Calculated properties

## a-Zr30.8La3O66.2
r2SCAN+rVV10 results
remark: a learned potential made the glass
ρ: 5.627 g/cm^3
elastic modulus: 130.125 GPa
average cation coordination: 6.644
avg. bond length: 2.174 Å
ΔEf: -3.676 eV per atom

## a-GeAsS (atomic ratio Ge:As:S = 35:30:35)
r2SCAN+rVV10 results
remark: a learned potential made the glass
ρ: 3.99 g/cm^3

## K3Mn5Al2TiO16 (P1)
r2SCAN+rVV10 results
mass density: 3.45 g/cm^3
decomposition energy ΔEd (compound minus competing phases): 34 meV per atom
crystal binding energy relative to isolated atoms: 5.37 eV per atom

## LiCaLuMgS4 (P2/m, no. 10)
PBEsol results
mass density: 4.01 g/cm^3
decomposition energy ΔEd (compound minus competing phases): 14 meV per atom

## FeCo2 (I4/mmm, no. 139)
r2SCAN results
mass density: 8.56 g/cm^3
decomposition energy ΔEd (compound minus competing phases): 6 meV per atom
crystal binding energy relative to isolated atoms: 4.83 eV per atom
total density of states (TDOS) at EF: 0.61 per eV per atom

## a-Si–Al–Zr–B–O–N (26.6 at.% Si, 5 at.% Al, 4.6 at.% Zr, 2.3 at.% B, 37.5 at.% O and 24 at.% N)
r2SCAN+rVV10 results
remark: a learned potential made the glass
ρ: 3.071 g/cm^3
elastic modulus: 131.744 GPa
average cation coordination: 4.190
avg. bond length: 1.766 Å
ΔEf: -2.219 eV per atom

## WTeO6 (P2_1/c, no. 14)
r2SCAN+rVV10 results
mass density: 7.03 g/cm^3
decomposition energy ΔEd (compound minus competing phases): 23 meV per atom
crystal binding energy relative to isolated atoms: 5.13 eV per atom

## Hf3Fe2CuSn3 (P-62m, no. 189)
PBEsol results
mass density: 11.39 g/cm^3
decomposition energy ΔEd (compound minus competing phases): 49 meV per atom
total density of states (TDOS) at EF: 0.45 per eV per atom

## LuSiBO5 (P2_1/c, no. 14)
r2SCAN results
mass density: 5.97 g/cm^3
decomposition energy ΔEd (compound minus competing phases): 11 meV per atom
crystal binding energy relative to isolated atoms: 6.88 eV per atom

## TaAu2 (P6_3/mmc, no. 194)
r2SCAN results
mass density: 18.13 g/cm^3
mean nearest-neighbour distance: 2.727 Å
unit cell dimension a: 4.649 Å
lattice constant c: 5.626 Å
average Au-site bond length (first coordination sphere): 2.954 Å

## BaTiSb (P4/nmm)
r2SCAN results
mass density: 4.89 g/cm^3
decomposition energy ΔEd (compound minus competing phases): 163 meV per atom
crystal binding energy relative to isolated atoms: 3.85 eV per atom
total density of states (TDOS) at EF: 0.24 per eV per atom

## Ga3CrTe6 (P2_1/m, no. 11)
r2SCAN+rVV10 results
mass density: 5.63 g/cm^3
decomposition energy ΔEd (compound minus competing phases): 17 meV per atom
crystal binding energy relative to isolated atoms: 3.17 eV per atom
total density of states (TDOS) at EF: 0.21 per eV per atom

## NiPd2F6 (Pnnm, no. 58)
r2SCAN+U results
mass density: 5.45 g/cm^3
decomposition energy ΔEd (compound minus competing phases): 17 meV per atom

## Ca2MnSbO6 (P2_1/m, no. 11)
r2SCAN+U results
mass density: 4.97 g/cm^3
decomposition energy ΔEd (compound minus competing phases): 14 meV per atom

## In2BiO2 (Fmmm)
r2SCAN results
mass density: 8.173 g/cm^3
mean nearest-neighbour distance: 2.439 Å
average nearest-neighbor distance around In (CN = 4): 2.172 Å

## NaAgS (P-6m2, no. 187)
r2SCAN results
mass density: 4.275 g/cm^3
mean nearest-neighbour distance: 2.701 Å
unit cell dimension a: 4.266 Å
lattice constant c: 4.016 Å
average Na-site bond length (12 nearest neighbors): 3.178 Å

## NaTlTe2 (I-42d, no. 122)
r2SCAN+rVV10 results
mass density: 5.17 g/cm^3
crystal binding energy relative to isolated atoms: 2.59 eV per atom

## Sr4Cu2O7 (C2/m, no. 12)
r2SCAN+U results
mass density: 5.41 g/cm^3
decomposition energy ΔEd (compound minus competing phases): 6 meV per atom
total density of states (TDOS) at EF: 0.09 per eV per atom

## WMo2S6 (P-6m2)
r2SCAN+rVV10 results
mass density: 5.62 g/cm^3

## Mg3Zn12AlOF31 (Cm)
r2SCAN+rVV10 results
mass density: 4.62 g/cm^3
decomposition energy ΔEd (compound minus competing phases): 19 meV per atom
crystal binding energy relative to isolated atoms: 4.15 eV per atom

## PbBiVO5 (C2/m)
r2SCAN results
mass density: 7.45 g/cm^3
decomposition energy ΔEd (compound minus competing phases): 9 meV per atom
crystal binding energy relative to isolated atoms: 4.91 eV per atom

## SnSbSe3 (R3m, no. 160)
r2SCAN+rVV10 results
mass density: 6.01 g/cm^3
decomposition energy ΔEd (compound minus competing phases): 49 meV per atom
crystal binding energy relative to isolated atoms: 3.20 eV per atom
total density of states (TDOS) at EF: 0.57 per eV per atom

## Zn24Ga23SbO24N24 (Cm, no. 8)
r2SCAN results
mass density: 5.89 g/cm^3
decomposition energy ΔEd (compound minus competing phases): 90 meV per atom
crystal binding energy relative to isolated atoms: 4.03 eV per atom

## orthorhombic GeSe
vdW-DF-cx results
mass density: 5.61 g/cm^3
decomposition energy ΔEd (compound minus competing phases): 7 meV per atom
expt.: density = 5.6 g/cm³